Simulation summary

formula, space group, method, remark, result
Bi1 C1 Sc3, Cmmm, r2SCAN, -, Vzz at the C nucleus -0.42 ×10²¹ V/m²; carbon electric field gradient (EFG) asymmetry parameter 0.35; Vzz at the Bi nucleus -5.87 ×10²¹ V/m²; bismuth electric field gradient (EFG) asymmetry parameter 0.09; modulus of the bismuth nuclear quadrupole coupling e²Qq/h 59.9 MHz; maximum bismuth nuclear quadrupole resonance (NQR) frequency 9.97 MHz
K2 O4 Pt1 Rb1, I4̄m2, r2SCAN with spin–orbit coupling, -, magnetic anisotropy energy density 18.9 MJ/m³
K4 Se9 U3, P321, HSE06, -, calculated minimum direct energy gap 1.41 eV
amorphous Se₄₁Te₂₅Ge₂₄Si₁₀, -, r2SCAN+rVV10, a learned potential made the glass; its conductivities tend to be high, "κ_min (Cahill-Pohl, 300 K) 0.26 W/m·K; glass-limit thermal conductivity from Cahill's formula for T ≫ ΘD 0.27 W/m·K; longitudinal sound speed cL 2.29 km/s; transverse sound velocity vt 1.27 km/s"